stannite copper zinc germanium sulfide in I-42m, tetragonal was studied in phonons at Γ and the response to a field (r2SCAN+rVV10), where its DC dielectric constant specified in the AMSET settings equals 10.3 and its effective energy of the polar optical phonons equals 36 meV.
Within r²SCAN, LaRh3GaB in Cmcm is found to have a La 5d contribution to N(EF) in states per eV per La atom of 0.11, a La 4f contribution to N(EF) in states per eV per La atom of 0.024, a Rh 4d contribution to N(EF) in states per eV per Rh atom of 0.16, a Ga 4s contribution to N(EF) in states per eV per Ga atom of 0.014, a Ga 4p contribution to N(EF) in states per eV per Ga atom of 0.15 and a B 2p contribution to N(EF) in states per eV per B atom of 0.12.
Sr2MnPt7P3 in I-4m2, tetragonal was studied in r²SCAN, where its electric field gradient (EFG) Vzz at strontium nuclei equals 1.97 ×10²¹ V/m², its asymmetry parameter η of the Sr EFG tensor equals 0.33, its abs(CQ) for Sr equals 14.5 MHz, its highest ν_NQR(Sr) equals 2.40 MHz, its electric field gradient (EFG) Vzz at manganese nuclei equals -0.06 ×10²¹ V/m² and its asymmetry parameter η of the Mn EFG tensor equals 0.00.
InGaAl2N4 in P-42m, tetragonal was studied in r²SCAN, where its lowest zone-center optical phonon frequency (negative if imaginary) equals 153.6 1/cm, its mean κ_lat (T = 300 K) equals 91.81 W/m·K, its lattice thermal conductivity κ⊥ (normal to c) at room temperature equals 99.69 W/m·K, its lattice thermal conductivity κL along c at room temperature equals 76.03 W/m·K and its directionally averaged lattice thermal conductivity at room temperature without isotope scattering equals 93.68 W/m·K.